According to r2SCAN, Ca2Pt4ZnSn3 in P-4m2 has a field gradient Vzz (Ca) of 1.23 ×10²¹ V/m², a field gradient's asymmetry (Ca) of 0.07, a quadrupole coupling size (Ca) of 1.21 MHz, a highest NQR line (Ca) of 0.260 MHz, a field gradient Vzz (Zn) of 0.52 ×10²¹ V/m² and a field gradient's asymmetry (Zn) of 0.00.
According to r2SCAN, La<sub>3</sub>Cu<sub>2</sub>Al<sub>2</sub> in Immm has a field gradient Vzz (Cu) of 8.84 ×10²¹ V/m², a field gradient's asymmetry (Cu) of 0.04, a quadrupole coupling size (Cu) of 47.0 MHz, a highest NQR line (Cu) of 23.5 MHz, a field gradient Vzz (Al) of 2.61 ×10²¹ V/m² and a field gradient's asymmetry (Al) of 0.14.
According to r2SCAN, Ni<sub>3</sub>TiS<sub>4</sub> in P-43m has a field gradient Vzz (Ni) of -7.93 ×10²¹ V/m², a field gradient's asymmetry (Ni) of 0.32, a quadrupole coupling size (Ni) of 31.1 MHz, a highest NQR line (Ni) of 15.8 MHz, a field gradient Vzz (Ti) of -0.45 ×10²¹ V/m² and a field gradient's asymmetry (Ti) of 0.51.
According to r2SCAN, CaSn3S4 in Cmmm has a field gradient Vzz (Ca) of -0.13 ×10²¹ V/m², a quadrupole coupling size (Ca) of 0.132 MHz and a highest NQR line (Ca) of 0.028 MHz.
According to r2SCAN, Rh2PtZn8 in Immm has a field gradient Vzz (Rh) of 5.12 ×10²¹ V/m² and a field gradient's asymmetry (Rh) of 0.35.
At the r2SCAN+rVV10 level, C<sub>5</sub>H<sub>9</sub>GdN<sub>2</sub>O<sub>8</sub> in C222<sub>1</sub> shows a field gradient Vzz (N) of -5.12 ×10²¹ V/m², a field gradient's asymmetry (N) of 0.47, a quadrupole coupling size (N) of 2.53 MHz, a highest NQR line (N) of 2.19 MHz, a field gradient Vzz (Gd) of 9.36 ×10²¹ V/m² and a field gradient's asymmetry (Gd) of 0.62.
According to r2SCAN, Mg<sub>2</sub>PdGa<sub>8</sub> in P4/mmm has a field gradient Vzz (Mg) of 0.36 ×10²¹ V/m², a field gradient's asymmetry (Mg) of 0.00, a quadrupole coupling size (Mg) of 1.73 MHz and a highest NQR line (Mg) of 0.518 MHz.
At the r2SCAN level, YZn2Sn in P4/mmm shows a field gradient Vzz (Sn) of 19.9 ×10²¹ V/m² and a field gradient's asymmetry (Sn) of 0.00.
At the r2SCAN+rVV10 level, TaPd<sub>2</sub>Te<sub>3</sub> in P2<sub>1</sub>/m shows a field gradient Vzz (Ta) of 6.87 ×10²¹ V/m², a field gradient's asymmetry (Ta) of 0.76, a quadrupole coupling size (Ta) of 527 MHz and a highest NQR line (Ta) of 106 MHz.
According to r2SCAN, Na<sub>3</sub>Li<sub>4</sub>Sn<sub>2</sub> in P-3m1 has a field gradient Vzz (Sn) of -0.60 ×10²¹ V/m² and a field gradient's asymmetry (Sn) of 0.00.
At the r2SCAN level, YbCo<sub>2</sub>Ge<sub>2</sub> in I4/mmm shows a field gradient Vzz (Co) of -2.74 ×10²¹ V/m², a field gradient's asymmetry (Co) of 0.00, a quadrupole coupling size (Co) of 27.8 MHz, a highest NQR line (Co) of 5.97 MHz, a field gradient Vzz (Ge) of 7.26 ×10²¹ V/m² and a field gradient's asymmetry (Ge) of 0.00.
At the r2SCAN+U level, Fe<sub>4</sub>OF<sub>7</sub> in P2<sub>1</sub> shows a field gradient Vzz (O) of -3.72 ×10²¹ V/m², a field gradient's asymmetry (O) of 0.24, a quadrupole coupling size (O) of 2.30 MHz and a highest NQR line (O) of 0.682 MHz.
At the r2SCAN level, monazite terbium(III) phosphate shows a field gradient Vzz (P) of -1.07 ×10²¹ V/m² and a field gradient's asymmetry (P) of 0.43.
According to r2SCAN, Ca2ZrIr4Ge3 in P-4m2 has a field gradient Vzz (Ca) of 0.59 ×10²¹ V/m², a field gradient's asymmetry (Ca) of 0.40, a quadrupole coupling size (Ca) of 0.579 MHz, a highest NQR line (Ca) of 0.122 MHz, a field gradient Vzz (Zr) of 1.77 ×10²¹ V/m² and a field gradient's asymmetry (Zr) of 0.00.
According to r2SCAN, SmRh2B2C in I4/mmm has a field gradient Vzz (Rh) of 12.9 ×10²¹ V/m², a field gradient's asymmetry (Rh) of 0.00, a field gradient Vzz (B) of -1.48 ×10²¹ V/m², a field gradient's asymmetry (B) of 0.00, a quadrupole coupling size (B) of 1.46 MHz and a highest NQR line (B) of 0.729 MHz.
According to r2SCAN, Hf<sub>2</sub>TiPd<sub>4</sub>As<sub>4</sub> in Pm has a field gradient Vzz (Ti) of 2.58 ×10²¹ V/m², a field gradient's asymmetry (Ti) of 0.80, a quadrupole coupling size (Ti) of 15.4 MHz and a highest NQR line (Ti) of 3.08 MHz.